Computed values

| Crystal | Symmetry | Case | Theory | Result |
|---|---|---|---|---|
| BaSi2O5 | Pnma | Cl on O's site, site 8d at 0.09 0.04 0.76 | r²SCAN with HSE06 band edges | transition level ε(+1/−1) measured from the VBM 4.87 eV; transition level ε(+1/−1) measured down from the CBM 1.74 eV |
| Nb₂Mn₃Ga | C2 | - | DFT-r2SCAN | elastic stiffness C44 93.1 GPa; elastic stiffness C55 99.7 GPa; elastic stiffness C66 93.4 GPa; elastic stiffness C15 -1.6 GPa; elastic stiffness C25 7.2 GPa; elastic stiffness C35 -0.3 GPa |
| D022 TaNi₃ | - | Ni_Ta + Ta_Ni antisite pair, charge: 0 | DFT-r2SCAN | formation energy of a close antisite pair 2.78 eV |
| InGeSi | Cmcm | - | DFT-r2SCAN | formation enthalpy 0.03 eV atom⁻¹ |
| Sc₄S₃ | Cmmm | - | DFT-r2SCAN | surface energy for the energetically favored orientation and termination 0.72 J/m²; work function ϕ of the energetically favoured termination of the easiest-to-form crystal face 2.86 eV |
| PbGaTaO₅ | C2/c | - | DFT-r2SCAN | formation energy relative to the convex hull 22 meV per atom; cohesive energy per atom 5.84 eV atom⁻¹; D_calc 8.05 g/cm^3; formation enthalpy with spin-orbit coupling -2.322 eV atom⁻¹ |
| CuCd₂InSe₄ | Cm | +1% (010) biaxial strain | DFT-r2SCAN | strain energy 1.407 meV per atom; direction-averaged in-plane stress σ_ip (positive for tension) 0.839 GPa |
| TiAg3 | P63/mmc | +2% biaxial strain in the (0001) plane, other dimensions held | optB88-vdW | density of states within about 0.2 eV of the Fermi energy 1.024 states/eV per atom; degree of spin polarisation around E_F 27.99 %; highest spin moment of any atom 0.837 μ_B |
| Cu2NiSi | F-43m | (331) surface, no spin | DFT-r2SCAN | E_surf 1.58 J/m² |
| Fe3Co7 | P4/mmm | - | r²SCAN, with independent particles | extinction coefficient k of the film at 365 nm 3.49; film n at 365 nm 2.75 |
| MnFe2ZnN | P4/mmm | +2% biaxial strain in the (110) plane | DFT-HSE06 | density of states within about 0.2 eV of the Fermi energy 0.232 states/eV per atom; degree of spin polarisation around E_F -49.58 %; highest spin moment of any atom 3.559 μ_B; strain energy 3.230 meV per atom; direction-averaged in-plane stress σ_ip (positive for tension) 3.437 GPa |
| PrAsS | Pnma | - | DFT-r2SCAN | ⟨V_Bader⟩(Pr) 19.2 Å³; ⟨V_Bader⟩(As) 24.4 Å³; ⟨V_Bader⟩(S) 26.4 Å³ |
| AlNpO₃ | R3̄c | - | r²SCAN+U | electric field gradient (EFG) V_zz at aluminum nuclei 0.061 ×10²¹ V/m²; Al quadrupolar asymmetry parameter η_Q 0.00; magnitude of e²qQ/h at the Al site 0.216 MHz; frequency of the uppermost Al NQR line 0.065 MHz; electric field gradient (EFG) V_zz at oxygen nuclei 1.36 ×10²¹ V/m²; O quadrupolar asymmetry parameter η_Q 0.29 |
| NiCu4Zn4 | I4/mmm | - | DFT-r2SCAN | bulk modulus 143 GPa |
| Chevrel-phase YMo₆S₈ | - | (011̄2) facet, top layer S, then a half-occupied layer of S and Mo | DFT-r2SCAN | E_surf 0.74 J/m² |
| In₆NP₂As₃ | P3m1 | - | PET-OMAD-S (machine-learned potential) | softest optical mode frequency at q = 0 (negative if unstable) 27.37 cm⁻¹ |